r2SCAN+rVV10 gives BaCeAuSe3 (Cmcm) an unsigned on-site spin magnetic moment (Ce, w/ SOC) of 1.01 μ_B.
DFT-r2SCAN predicts that Sr2Mg3Au2 (C2/m) has a volume per atom of 26.3 A^3/atom.
DFT-r2SCAN gives BaCu2As2 (I4/mmm) a formation energy per atom of -0.61 eV per atom.
r2SCAN+rVV10 predicts that amorphous Si37Hf36Zr27 oxide (remark: a learned potential made the glass) has a material density of 5.623 g/cm³, a tensile modulus of 107.046 GPa, an average cation CN of 5.385, an average distance between bonded atoms of 1.978 angstrom and an E_form of -3.385 eV per atom.
DFT-r2SCAN gives lanthanum dialuminide (LaAl2) (I41/amd) a D_calc of 4.15 g/cm³, a decomposition energy (negative if stable) of 37 meV atom⁻¹, a cohesive energy of 4.21 eV per atom and a D(EF) of 0.71 per eV per atom. As measured, LaAl2 (Fd-3m) has a density of 4.74 g/cm³ (X-ray density).
r2SCAN+SOC gives NaZnAsO4·2H2O (P-1) a magnitude of the valence-band spin splitting of 0.00 meV, a valence-band spin-splitting constant of 0.00 eV Å, a SOC-induced conduction-band spin splitting of 0.00 meV and a k-linear conduction-band spin-splitting coefficient of 0.00 eV Å.
DFT-r2SCAN predicts that Ti5TaSn2 (I4/mmm) has an ωp of 2.89 eV, a √⟨v_F²⟩ of 2.91 ×10⁵ m/s, a ρ0λ product of 18.9 ×10⁻¹⁶ Ω m², a minimum unscreened plasma frequency of 2.88 eV, a largest principal value of ωp of 2.91 eV and a product of resistivity and electron mean free path along the most favourable axis of 16.6 ×10⁻¹⁶ Ω m².
DFT-r2SCAN predicts that La5ZnAl4 (P4/mmm) has a hyperbolic bandwidth of 0.00 eV and an avg. Im ε_inter for λ from 800 to 2500 nm of 34.
DFT-r2SCAN predicts that La2IrPt3Ge4 (P-4m2) has a P(EF) of 4 %.
r2SCAN+rVV10 predicts that TlAgPuCl5 (C2/c) has a splitting between the top valence band and the next same-spin band of 0.00 eV and a depth of the opposite-spin valence-band top below the VBM of 1.39 eV.
DFT-r2SCAN gives KCuPu2S4 (Cmcm) a volume per atom of 24.0 A^3/atom.
r2SCAN+U predicts that NiFeO(PO4) (Pnma) has a largest sphere-integrated spin magnetic moment of 3.90 μ_B, an average spin splitting in the highest 1 eV of occupied states of 0.024 eV, a mean spin-splitting energy over the first 1 eV of the unoccupied bands of 0.004 eV and a stabilization energy of the best altermagnetic state over the best competing magnetic state of 5.6 meV per magnetic atom.
DFT-r2SCAN predicts that ordered Sr0.5Ca0.5CuSb (P-3m1) has a real part ε1 of the complex permittivity for 633 nm light of 24 and an ε2 at 633 nm of 17.
r2SCAN+rVV10 gives the rhombohedral Ga2O3(0001)/CaCO3(0001) interface a separation work of 1.32 J/m^2, a closest atomic contact across the interface of 1.97 angstrom and an interface dipole potential step ΔV of 1.10 eV.
DFT-r2SCAN gives Fe6Co (I4/mmm) a formation energy per atom of -0.08 eV per atom.
r2SCAN+rVV10 predicts that Y4PI5 (C2/m) has a formation energy per atom of -1.55 eV per atom.
r2SCAN+U predicts that SmMnTeO6 (Cc) has a m*h,b of 3.6 m_0, a hole effective mass at 25° from [10−1] of 3.9 m_0 and a hole effective mass at 11° from [101] of 15 m_0.
DFT-HSE06 gives Si22.4Sc9Al4.3La3.5O41.9N18.8 glass (remark: a learned potential made the glass) a calculated bandgap energy with band tails included of 4.249 eV.
r2SCAN+rVV10 predicts that Y3InTe2 (Immm) has a wavelength of the dip in R(λ) of 410 nm and a reflectance at the local minimum of the reflection spectrum of 32 %.
DFT-r2SCAN predicts that FeIr4Al3 (P4/mmm) has a volume per atom of 13.5 A^3/atom.
r2SCAN+SOC gives elpasolite Cs2KCrF6 a local orbital moment on Cr for spin quantisation along the a axis of -0.025 μ_B.
DFT-r2SCAN predicts that the (10-13) surface plane of hexagonal diamond silicon has a surface energy γ of 1.58 J/m^2. As measured, Si (Fd-3m) has a surface energy of 1.23 J/m² ({111} implied).
DFT-r2SCAN gives Cu5ZnP (P4/mmm) a bulk modulus of 138 GPa.
DFT-HSE06 gives HfV2N (P4/nmm) (on the lattice of TiV2N) (remark: without LO-TO splitting) a highest Γ-point phonon frequency of 669 cm⁻¹.
DFT-r2SCAN predicts that LaY3B24 (Pmmm) has an imaginary dielectric function ε2 (interband only) at 3 eV of 6.7 and an imaginary dielectric function ε2 (interband only) at 5 eV of 8.4.
DFT-HSE06 gives cesium strontium bromide (CsSrBr3) (Pnma) a calculated Eg (direct) of 5.80 eV.
MACE-MPA-0 (machine-learned potential) predicts that SrAgAsO4 (Cmcm) has a bulk modulus of 71 GPa.
r2SCAN+rVV10 gives YAgTeS (P3m1) a net magnetization of 0.00 μB per atom.
DFT-HSE06 gives a defect pair of an interstitial H atom and a Ti-on-Mo substitution (H_i–Ti_Mo) in 2H-molybdenum disulphide an E_bind (positive means attraction) for neutral pair from neutral constituents of 1.48 eV.
optPBE-vdW predicts that a Li-on-Cu substitution (Li_Cu) in Ni2CuBi4 (P21/m) (1 in 4) has a mean density of states in a window of roughly ±0.4 eV centred on EF of 0.408 states/eV per atom.
DFT-r2SCAN predicts that ordered V3In0.5Ga0.5 (Pm-3) has an unscreened plasma energy of the conduction electrons of 1.70 eV, a position of the lowest plasmon resonance of 18.23 eV, a fraction of incident sunlight absorbed by an opaque specimen of 43 %, a light transmittance τv of a 10 nm layer of 16 % and an avg. Im ε_inter for λ from 800 to 2500 nm of 42.
r2SCAN+rVV10 predicts that C4H3NO3 (P21/c) has a N-site Vzz of -5.99 ×10²¹ V/m², a nitrogen electric field gradient (EFG) asymmetry parameter of 0.51, a size of the N NMR quadrupolar coupling CQ of 2.96 MHz and a highest pure quadrupole resonance frequency of nitrogen of 2.60 MHz.